DFT results

compound  space group  theory  unit cell volume [Å³]  number of atoms in the cell
trigonal Be6S5O  #157  PET-MAD-S 1.6 (machine-learned potential)  155.5  12